Computed values

When C16H12Cl2CoN8 (P-1) is calculated with r2SCAN+rVV10, the field gradient Vzz (Co) is 11.2 ×10²¹ V/m², the field gradient's asymmetry (Co) is 0.24, the quadrupole coupling size (Co) is 113 MHz, the highest NQR line (Co) is 24.2 MHz, the field gradient Vzz (Cl) is 36.0 ×10²¹ V/m² and the field gradient's asymmetry (Cl) is 0.04.
We ran r2SCAN+rVV10 on the barium silver indium telluride BaAgInTe₃ (P2₁/m) and found that its field gradient Vzz (Ag) is -2.77 ×10²¹ V/m², its field gradient's asymmetry (Ag) is 0.36, its field gradient Vzz (Ba) is 3.38 ×10²¹ V/m², its field gradient's asymmetry (Ba) is 0.35, its quadrupole coupling size (Ba) is 19.3 MHz and its highest NQR line (Ba) is 9.85 MHz.
When the silver indium gallium selenide AgIn₄GaSe₈ (P-42m) is calculated with r2SCAN+rVV10, the field gradient Vzz (Ag) is -0.90 ×10²¹ V/m², the field gradient's asymmetry (Ag) is 0.00, the field gradient Vzz (In) is -7.48 ×10²¹ V/m², the field gradient's asymmetry (In) is 0.87, the quadrupole coupling size (In) is 140 MHz and the highest NQR line (In) is 21.8 MHz.
When the potassium sodium lead chloride KNaPbCl₆ (P-31c) is calculated with r2SCAN+rVV10, the field gradient Vzz (K) is -0.096 ×10²¹ V/m², the field gradient's asymmetry (K) is 0.00, the quadrupole coupling size (K) is 0.140 MHz, the highest NQR line (K) is 0.070 MHz, the field gradient Vzz (Na) is 0.23 ×10²¹ V/m² and the field gradient's asymmetry (Na) is 0.00.
We ran r²SCAN on BaLa2In3 (P4/mmm) and found that its field gradient Vzz (Ba) is -5.29 ×10²¹ V/m², its field gradient's asymmetry (Ba) is 0.00, its quadrupole coupling size (Ba) is 30.2 MHz, its highest NQR line (Ba) is 15.1 MHz, its field gradient Vzz (La) is 4.63 ×10²¹ V/m² and its field gradient's asymmetry (La) is 0.00.
We ran r²SCAN on the strontium rhodium iridium oxide Sr₂RhIrO₈ (P-1) and found that its field gradient Vzz (Sr) is -4.51 ×10²¹ V/m², its field gradient's asymmetry (Sr) is 0.67, its quadrupole coupling size (Sr) is 33.3 MHz, its highest NQR line (Sr) is 5.34 MHz and its field gradient Vzz (Rh) is 4.72 ×10²¹ V/m².
When the calcium thorium plutonium nitride Ca₃ThPu₂N₆ (C2/m) is calculated with r²SCAN, the field gradient Vzz (Th) is 33.0 ×10²¹ V/m², the field gradient's asymmetry (Th) is 0.18, the quadrupole coupling size (Th) is 2479 MHz and the highest NQR line (Th) is 739 MHz.
When C₃₂H₂₄N₆O₂ (P-1) is calculated with r2SCAN+rVV10, the field gradient Vzz (O) is 17.0 ×10²¹ V/m², the field gradient's asymmetry (O) is 0.68, the quadrupole coupling size (O) is 10.5 MHz and the highest NQR line (O) is 2.93 MHz.
We ran r²SCAN on ZrCo4Zn (F-43m) and found that its field gradient Vzz (Zr) is 0.00 ×10²¹ V/m², its field gradient Vzz (Co) is -3.98 ×10²¹ V/m², its field gradient's asymmetry (Co) is 0.00, its quadrupole coupling size (Co) is 40.4 MHz, its highest NQR line (Co) is 8.65 MHz and its field gradient Vzz (Zn) is 0.00 ×10²¹ V/m².
When the cesium copper fluoride Cs₃Cu₂F₇ (I4/mmm) is calculated with r2SCAN+U, the field gradient Vzz (Cu) is 28.3 ×10²¹ V/m², the field gradient's asymmetry (Cu) is 0.00, the quadrupole coupling size (Cu) is 151 MHz and the highest NQR line (Cu) is 75.4 MHz.
We ran r²SCAN on the Ba-Mg-Al compound Ba₃Mg₂Al₇ (R-3m) and found that its field gradient Vzz (Mg) is -1.00 ×10²¹ V/m², its field gradient's asymmetry (Mg) is 0.00, its quadrupole coupling size (Mg) is 4.81 MHz and its highest NQR line (Mg) is 1.44 MHz.
When CaAu5Zn2 (Immm) is calculated with r²SCAN, the field gradient Vzz (Ca) is -1.66 ×10²¹ V/m², the field gradient's asymmetry (Ca) is 0.94, the quadrupole coupling size (Ca) is 1.64 MHz, the highest NQR line (Ca) is 0.318 MHz, the field gradient Vzz (Zn) is 5.55 ×10²¹ V/m² and the field gradient's asymmetry (Zn) is 0.28.
We ran r²SCAN on La₆C₂O₂N (C2/m) and found that its field gradient Vzz (C) is -0.30 ×10²¹ V/m², its field gradient's asymmetry (C) is 0.72, its field gradient Vzz (O) is -0.49 ×10²¹ V/m², its field gradient's asymmetry (O) is 0.06, its quadrupole coupling size (O) is 0.301 MHz and its highest NQR line (O) is 0.090 MHz.
When ordered BaAs₀.₅P₀.₅ (Cm) is calculated with r2SCAN+rVV10, the field gradient Vzz (As) is 27.2 ×10²¹ V/m², the field gradient's asymmetry (As) is 0.03, the quadrupole coupling size (As) is 204 MHz, the highest NQR line (As) is 102 MHz, the field gradient Vzz (P) is 11.4 ×10²¹ V/m² and the field gradient's asymmetry (P) is 0.02.
We ran r2SCAN+rVV10 on the mercury thallium bromide Hg₂TlBr (Cmcm) and found that its field gradient Vzz (Tl) is -4.67 ×10²¹ V/m², its field gradient Vzz (Br) is 0.36 ×10²¹ V/m², its field gradient's asymmetry (Br) is 0.67, its quadrupole coupling size (Br) is 2.67 MHz and its highest NQR line (Br) is 1.43 MHz.
When OsAsSe (P2₁/c) is calculated with r²SCAN, the field gradient Vzz (As) is 26.5 ×10²¹ V/m², the field gradient's asymmetry (As) is 0.11, the quadrupole coupling size (As) is 199 MHz, the highest NQR line (As) is 99.7 MHz, the field gradient Vzz (Se) is -7.57 ×10²¹ V/m² and the field gradient's asymmetry (Se) is 0.24.
We ran r²SCAN on InTaO₄ (indium tantalate) (I4₁md) and found that its field gradient Vzz (In) is 9.46 ×10²¹ V/m², its field gradient's asymmetry (In) is 0.95, its quadrupole coupling size (In) is 177 MHz, its highest NQR line (In) is 27.2 MHz, its field gradient Vzz (Ta) is -15.1 ×10²¹ V/m² and its field gradient's asymmetry (Ta) is 0.92.
We ran r²SCAN on the cesium silver indium fluoride Cs₃Ag₂InF₉ (P-3m1) and found that its field gradient Vzz (Ag) is -0.13 ×10²¹ V/m², its field gradient's asymmetry (Ag) is 0.00, its field gradient Vzz (In) is 0.45 ×10²¹ V/m², its field gradient's asymmetry (In) is 0.00, its quadrupole coupling size (In) is 8.38 MHz and its highest NQR line (In) is 1.40 MHz.
When the cesium rubidium vanadium fluoride Cs₂RbVF₆ (R-3m) is calculated with r2SCAN+U, the field gradient Vzz (F) is 4.86 ×10²¹ V/m² and the field gradient's asymmetry (F) is 0.39.
When double perovskite Sr₂NiTeO₆ (C2/m) is calculated with r2SCAN+U, the field gradient Vzz (Sr) is -2.86 ×10²¹ V/m², the field gradient's asymmetry (Sr) is 0.51, the quadrupole coupling size (Sr) is 21.1 MHz, the highest NQR line (Sr) is 3.44 MHz, the field gradient Vzz (Ni) is -0.43 ×10²¹ V/m² and the field gradient's asymmetry (Ni) is 0.21.
When the potassium rhodium osmium oxide K₂RhOs₃O₁₂ (R-3m) is calculated with r²SCAN, the field gradient Vzz (K) is 0.11 ×10²¹ V/m², the field gradient's asymmetry (K) is 0.11, the quadrupole coupling size (K) is 0.155 MHz, the highest NQR line (K) is 0.077 MHz, the field gradient Vzz (Rh) is -3.83 ×10²¹ V/m² and the field gradient's asymmetry (Rh) is 0.08.
We ran r2SCAN+rVV10 on the indium niobium chloride In₂NbCl₆ (P2₁/c) and found that its field gradient Vzz (In) is 2.33 ×10²¹ V/m², its field gradient's asymmetry (In) is 0.49, its quadrupole coupling size (In) is 43.5 MHz, its highest NQR line (In) is 7.11 MHz, its field gradient Vzz (Nb) is 9.89 ×10²¹ V/m² and its field gradient's asymmetry (Nb) is 0.12.
We ran r²SCAN on CoPd3 (Pm-3m) and found that its field gradient Vzz (Co) is 0.00 ×10²¹ V/m², its field gradient Vzz (Pd) is -2.18 ×10²¹ V/m², its field gradient's asymmetry (Pd) is 0.00, its quadrupole coupling size (Pd) is 34.8 MHz and its highest NQR line (Pd) is 10.4 MHz.
We ran r²SCAN on the Ca-Pd-Ag compound Ca₈Pd₂Ag (Cm) and found that its field gradient Vzz (Pd) is -6.11 ×10²¹ V/m², its field gradient's asymmetry (Pd) is 0.37, its quadrupole coupling size (Pd) is 97.6 MHz, its highest NQR line (Pd) is 28.5 MHz, its field gradient Vzz (Ag) is -4.43 ×10²¹ V/m² and its field gradient's asymmetry (Ag) is 0.80.
When the Hf-Mo-Zn compound HfMoZn₄ (F-43m) is calculated with r²SCAN, the field gradient Vzz (Hf) is 0.00 ×10²¹ V/m², the field gradient Vzz (Mo) is 0.00 ×10²¹ V/m², the field gradient Vzz (Zn) is 5.24 ×10²¹ V/m², the field gradient's asymmetry (Zn) is 0.00, the quadrupole coupling size (Zn) is 15.5 MHz and the highest NQR line (Zn) is 4.64 MHz.
When BaPbSi₂O₆ (Cmcm) is calculated with r²SCAN, the field gradient Vzz (Si) is -3.04 ×10²¹ V/m² and the field gradient's asymmetry (Si) is 0.85.
When Fr2AgCl4 (P4/mmm) is calculated with r2SCAN+rVV10, the field gradient Vzz (Fr) is 7.22 ×10²¹ V/m², the field gradient's asymmetry (Fr) is 0.36, the field gradient Vzz (Ag) is 5.53 ×10²¹ V/m², the field gradient's asymmetry (Ag) is 0.00, the field gradient Vzz (Cl) is 15.0 ×10²¹ V/m² and the field gradient's asymmetry (Cl) is 0.19.
When the lutetium technetium germanide LuTc₄Ge₂ (Cmmm) is calculated with r²SCAN, the field gradient Vzz (Lu) is -11.6 ×10²¹ V/m², the field gradient's asymmetry (Lu) is 0.23, the quadrupole coupling size (Lu) is 982 MHz, the highest NQR line (Lu) is 209 MHz, the field gradient Vzz (Ge) is 3.33 ×10²¹ V/m² and the field gradient's asymmetry (Ge) is 0.24.
We ran r²SCAN on Mo₄SiB (P4/mcc) and found that its field gradient Vzz (B) is 1.15 ×10²¹ V/m², its field gradient's asymmetry (B) is 0.00, its quadrupole coupling size (B) is 1.13 MHz and its highest NQR line (B) is 0.565 MHz.
We ran r²SCAN on LaPd6Al12 (R-3m) and found that its field gradient Vzz (La) is -3.93 ×10²¹ V/m², its field gradient's asymmetry (La) is 0.00, its quadrupole coupling size (La) is 19.6 MHz, its highest NQR line (La) is 4.19 MHz, its field gradient Vzz (Pd) is -1.87 ×10²¹ V/m² and its field gradient's asymmetry (Pd) is 0.86.
When the La-Rh-Cu-Sn compound La₂Rh₃CuSn₄ (P-4m2) is calculated with r²SCAN, the field gradient Vzz (La) is 4.99 ×10²¹ V/m², the field gradient's asymmetry (La) is 0.58, the quadrupole coupling size (La) is 24.8 MHz, the highest NQR line (La) is 5.14 MHz, the field gradient Vzz (Cu) is 1.33 ×10²¹ V/m² and the field gradient's asymmetry (Cu) is 0.00.
We ran r²SCAN on CuTh₂(PO₄)₃ (C2/c) and found that its field gradient Vzz (Cu) is -9.09 ×10²¹ V/m², its field gradient's asymmetry (Cu) is 0.34, its quadrupole coupling size (Cu) is 48.4 MHz, its highest NQR line (Cu) is 24.6 MHz, its field gradient Vzz (Th) is -30.3 ×10²¹ V/m² and its field gradient's asymmetry (Th) is 0.27.